Q: What does r2SCAN+rVV10 give for Cs2Cu2ThTe4 (C2/m)?
A: The VB1–VB2 splitting is 0.15 eV.

Task: estimate the r²SCAN result for CaCu₂F₈ (I422).
Answer: VB1–VB2 splitting 0.00 eV

Task: estimate the r2SCAN+rVV10 result for BaMgCdBr₆ (P3̄1c).
Answer: VB1–VB2 splitting 0.00 eV

Task: estimate the r2SCAN+rVV10 result for RbBiH₂F₈ (P1̄).
Answer: VB1–VB2 splitting 0.08 eV

Task: estimate the r²SCAN result for Ba₅TaN₅ (Pbcm).
Answer: VB1–VB2 splitting 0.00 eV

Q: What does r²SCAN give for Ba₂GaTaO₆ (Fm3̄m)?
A: The VB1–VB2 splitting is 0.00 eV.

Q: What does r2SCAN+rVV10 give for KTlBr4 (Pnna)?
A: The VB1–VB2 splitting is 0.00 eV.

Task: estimate the r2SCAN+rVV10 result for chalcopyrite ZnSnAs2 (I-42d).
Answer: VB1–VB2 splitting 0.00 eV